r²SCAN predicts that Ba6AgZn5 (#65) has a DOS at the Fermi level of 0.80 per eV per atom.

r²SCAN predicts that Ti2NbIr (Ama2) has a formation energy of -0.6 eV atom⁻¹.

r²SCAN gives Cu2Se (P43212) an electron effective mass in the ab plane of 0.30 m_e and an electron mass parallel to the c-axis of 0.24 m_e.

r²SCAN gives Cu3Zn2Al (#65) a magnitude of C_Q(Al) of 0.762 MHz and a highest NQR transition frequency for Al of 0.218 MHz.

r2SCAN with HSE06 band edges predicts that a Zr_Lu center in scheelite LuVO4 (remark: further charges may be stable) has a zero-phonon line for hole capture in charge state 0 of 3.34 eV, a Franck-Condon shift d_FC for capture of a hole by a center of charge 0 of 0.77 eV, a mean phonon energy ħω for hole capture at q = 0 of 82 meV, a Huang–Rhys factor S (lower bound, hole capture, q = 0) of 9.4, a classical hole capture barrier (q = 0) of 2.15 eV and an emission peak energy for radiative hole capture in charge state 0 of 2.57 eV.

r²SCAN predicts that VPd5 (#129) has an atomic volume of 15 Å³/atom.

r²SCAN gives Sr3IrN3 (P63/m) a modulus of rigidity of 40 GPa and an E of 101 GPa.

HSE06 predicts that Be3Al2B3P3O18 (P-62c) has a calculated smallest direct gap of 7.82 eV, a volumetric mass density of 2.81 g/cm^3 and an energy relative to competing phases of 69 meV per atom.